Calculated properties

Stillinger-Weber (force field) gives ZnCdTe2 (P-4m2) a volume of the unit cell of 124.2 Å³ and a number of atoms in the cell of 4.
r²SCAN gives UReB3 (P63/mmc) a unit cell volume of 113.1 Å³ and a number of formula units Z of 2.
r²SCAN predicts that W<sub>2</sub>CuAl<sub>5</sub> (P4/mmm) has a volume of the unit cell (8 atoms) of 115.6 Å³ and a volume per atom of 14.45 Å³.
PBEsol gives HgReF<sub>6</sub> (R-3) (remark: doubtful) a unit-cell volume (hexagonal axes, Z = 3) of 453.2 Å³ and a volume per atom of 18.88 Å³.
MS2 predicts that YPd<sub>2</sub>B<sub>2</sub>C (I4/mmm) has a unit cell volume (12 atoms) of 150.2 Å³.
PBEsol gives AlCu (P4/mmm) a unit cell volume of 26.15 Å³ and a number of formula units Z of 1.
PBEsol gives Cs<sub>2</sub>PbF<sub>6</sub> (P-3m1) a volume of the conventional unit cell of 177.9 Å³, a number of atoms in the cell of 9 and a volume per atom of 19.77 Å³.
r²SCAN gives PbCl<sub>2</sub> (Fm-3m) a cell volume of 343.8 Å³ and a number of formula units Z of 4.
PBEsol predicts that CaZn<sub>5</sub> (P6/mmm) has a cell volume V of 100.8 Å³ and a number of formula units Z of 1.
r2SCAN+SOC predicts that TaNbMo10 (C2/m) has a cell volume of 383.2 Å³, a number of formula units Z of 2 and a volume per atom of 15.97 Å³.
PBEsol gives Mg<sub>2</sub>C<sub>3</sub> (C2/m) a unit cell volume of 107.8 Å³ and a number of atoms in the cell of 10.
LDA gives Cu<sub>2</sub>HgGeS<sub>2</sub>Te<sub>2</sub> (C2) a volume of the unit cell of 363.2 Å³ and a number of atoms in the cell of 16.
r²SCAN predicts that Ba<sub>5</sub>SSe<sub>4</sub> (Immm) has a unit-cell volume (20 atoms) of 719.7 Å³ and a volume per atom of 35.99 Å³.
r2SCAN+rVV10 gives CoPdAs (F-43m) (remark: doubtful: a missing or small moment may come from starting with too little spin, or none) a unit-cell volume of 175.2 Å³, a number of formula units Z of 4 and a volume per atom of 14.60 Å³.
HSE06 predicts that Ga<sub>2</sub>Te<sub>5</sub> (I4/m) has a cell volume (Z = 2) of 454.3 Å³.
SG4 gives LaAg<sub>2</sub>Ga<sub>2</sub> (I4/mmm) a unit-cell volume (Z = 2) of 203.9 Å³.
PBEsol predicts that HgAl<sub>2</sub>Se<sub>4</sub> (P-42m) has a volume of the conventional unit cell of 177.1 Å³, a number of formula units Z of 1 and a volume per atom of 25.30 Å³.
r2SCAN+U predicts that LiCo2CrO4 (P2/m) has a unit cell volume (Z = 1) of 72.64 Å³ and a volume per atom of 9.080 Å³.
r²SCAN predicts that TmTi31C32 (Cm) has a cell volume (128 atoms) of 1332 Å³.
r2SCAN+rVV10 gives Rb<sub>3</sub>TeS<sub>2</sub> (P-62m) a unit cell volume (12 atoms) of 460.8 Å³.
PET-OMAD-S (machine-learned potential) gives PTaC<sub>2</sub> (R3m) a volume of the conventional unit cell (hexagonal axes) of 138.0 Å³ and a number of formula units Z of 3.
r²SCAN predicts that La2SiO5 (P21/c) has a unit cell volume (Z = 4) of 469.4 Å³.
r²SCAN predicts that KLaTi2O6 (Cmcm) has a unit cell volume (Z = 4) of 512.8 Å³.
MACE-MPA-0+D3(BJ) (machine-learned potential) gives HfSiO<sub>4</sub> (P6<sub>3</sub>mc) a cell volume (Z = 2) of 279.4 Å³ and a volume per atom of 23.28 Å³.